AlNiPtZn (#99) was studied in r²SCAN, where its N(EF) including spin-orbit coupling equals 0.37 per eV per atom and its binding energy per atom relative to free atoms (SOC included) equals 4.32 eV per atom.
Within r²SCAN, AuNb2Pd (#65) is found to have a N(EF) including spin-orbit coupling of 0.56 per eV per atom.